First-principles data

* InLaPt$_4$ [F$\bar{4}$3m]: PBE volume of the unit cell 465.4 Å³, number of formula units Z 4, volume per atom 19.39 Å³
* CoSi$_2$Th [Cmcm]: r2SCAN volume of the unit cell (Z = 4) 274.9 Å³
* Ir$_2$O$_6$Y [P$\bar{3}$1m]: r2SCAN volume of the unit cell (Z = 1) 112.1 Å³
* Be2Zn3S4Se [I-4m2]: r²SCAN+D4 volume of the unit cell 356.4 Å³, number of atoms in the cell 20